First-principles data

DFT (r2SCAN) gives the (1 3 1) surface plane of Mg5CdS6 (space group C2/m, #12) an E_surf of 0.5 J m⁻².
BEEF-vdW predicts that BeCuAgSiS4 (space group I-4, #82) has a K_0 of 72 GPa.
r2SCAN+rVV10 gives Cs4Ti3S14 (space group C2/c, #15) a K/G of 1.99, a v_l of 3.35 km/s, a transverse sound velocity of 1.84 km/s, a v_m of 2.05 km/s, a Debye temp. of 204 K and a minimum lattice thermal conductivity of 0.44 W/m·K.
r2SCAN + spin-orbit coupling gives electrons in Li2ZrF6 (space group P-31m) (remark: The electrons are so heavy that they may hop rather than move in bands, which the calculation assumes) a maximum power factor divided by relaxation time at 300 K of 12 ×10¹⁰ W/(m K² s), a maximum power factor divided by relaxation time at 600 K of 12 ×10¹⁰ W/(m K² s) and a maximum power factor divided by relaxation time at 900 K of 9.8 ×10¹⁰ W/(m K² s).
DFT (r2SCAN) predicts that the (010) surface of TiTaN (space group Pnma) (ending in TiTaN over TiTaN) has an E_surf of 2.1 J m⁻².
PBEsol + spin-orbit coupling gives tin triphosphide (space group R-3m, #166) a T_c assuming an effective Coulomb repulsion μ* of 0.10 of 1.3 K and a T_c assuming an effective Coulomb repulsion μ* of 0.16 of 0.26 K.
HSE06+D3 gives Sr2SI2 (space group P-3m1, #164) a lowest zone-center optical phonon frequency (negative if imaginary) of 44.38 cm⁻¹.
DFT (r2SCAN) predicts that NaNpTe2O8 (space group P-1) has a first-neighbor distance r(Np–O) of 1.81 Å, a first-neighbor distance r(Te–O) of 1.87 Å and a first-neighbor distance r(Na–O) of 2.33 Å.
DFT (PBEsol) predicts that Y2Ni2GeSi (space group P-6m2) has a DOS within ~0.2 eV of E_F of 0.907 states/eV per atom, a G_H of 48.49 GPa, a Young's modulus (Voigt–Reuss–Hill average) of 126.3 GPa, a stiffness matrix element C11 of 214.6 GPa, a stiffness matrix element C12 of 95.05 GPa and a stiffness matrix element C13 of 90.01 GPa.
DFT (r2SCAN) gives Pt3Ag2Au (space group P-3m1, #164) a resistivity–mean free path product along the worst axis of 17.1 ×10⁻¹⁶ Ω m².
DFT (r2SCAN) predicts that LiYGa4 (space group P-6m2) has a theoretical energy band gap of 0.0 eV.
DFT (r2SCAN) gives Ag15Cu8Hg(PO4)8 (space group P1, #1) a cell volume per atom of 13 Å³ per atom.
DFT (r2SCAN) predicts that Ti7Ga (space group Fm-3m, #225) has a net magnetic moment μ of 0.0 μ_B/atom.
DFT (r2SCAN) gives Y2Al2Sn (space group Cmmm) an Y 4d orbital occupancy per atom of 2.3, an E_F-referenced center of mass of the occupied Y 4d partial DOS of -2.15 eV, an Al 3p orbital occupancy per atom of 2.2, an E_F-referenced center of mass of the occupied Al 3p partial DOS of -2.91 eV, a Sn 5s orbital occupancy per atom of 1.3 and an E_F-referenced center of mass of the occupied Sn 5s partial DOS of -7.77 eV.
r2SCAN+rVV10 gives La4Sb2PN2 (space group C2/m) a CIE 1976 lightness of 59, a CIE 1976 a* coordinate of -1, a yellowness (b*) of -6 and a C* value in CIELAB color space of 6.
r2SCAN+rVV10 predicts that AuZrF6 (space group P-1, #2) has a single-crystal elastic constant C44 of 23.7 GPa, a single-crystal elastic constant C55 of 17.8 GPa, a single-crystal elastic constant C66 of 20.0 GPa, a single-crystal elastic constant C14 of 9.8 GPa, a single-crystal elastic constant C15 of 11.2 GPa and a single-crystal elastic constant C16 of 5.4 GPa.
DFT (r2SCAN) gives Ca3ZnIn3 (space group C2/m, #12) an average Bader volume per Ca atom of 16.4 Å³, an average Bader volume per Zn atom of 25.0 Å³ and an average Bader volume per In atom of 40.6 Å³.
r2SCAN+U predicts that Ba2BiCoO6 (space group I4/mmm, #139) has a calculated density of 7.50 g/cm3 and a formation energy ΔE_cp relative to the most competing phases of 15 meV atom⁻¹.
r2SCAN+U gives Ba3Fe2O5Br2 (space group I2_13, #199) a maximum spin moment within an atomic sphere of 3.66 μB and an energy of the lowest competing magnetic order relative to the lowest altermagnetic order of -68 meV per magnetic atom.
DFT (r2SCAN) gives Y4ZnSeS2 (space group P2/m, #10) a CIE 1976 lightness of 72, a CIE 1976 a* coordinate of 0.00, a yellowness (b*) of 9 and a C* value in CIELAB color space of 9.
HSE06 + spin-orbit coupling gives holes in GaAlN2 (space group I-42d, #122) a thermoelectric power (TEP) at 600 K with doping of 1e+18 per cubic centimetre of 764 μV/K, a thermoelectric power (TEP) at 600 K with doping of 1e+19 per cubic centimetre of 566 μV/K, a thermoelectric power (TEP) at 600 K with doping of 1e+20 per cubic centimetre of 369 μV/K and a thermoelectric power (TEP) at 600 K with doping of 1e+21 per cubic centimetre of 182 μV/K.
DFT (r2SCAN) gives La4GeAsSe2 (space group Cmmm, #65) a cell volume per atom of 29 Å³ per atom.
DFT (r2SCAN) gives Ca2Cu5Al2 (space group P4/mmm, #123) a calculated density of 4.836 g/cm3, an average distance from each atom to its closest neighbor of 2.578 Å, a lattice parameter a of 4.376 Å, a c-axis lattice parameter of 8.103 Å and a mean distance between the Cu site and its first-shell neighbors of 2.687 Å.
r2SCAN+rVV10 gives BaIn2P2 (space group P2_1/m, #11) (at 600 kelvin) a lattice thermal conductivity along the a axis of 1.3 W/m·K, a lattice thermal conductivity κ_l in the b direction of 2.3 W/m·K and a LTC along the c-axis of 0.94 W/m·K.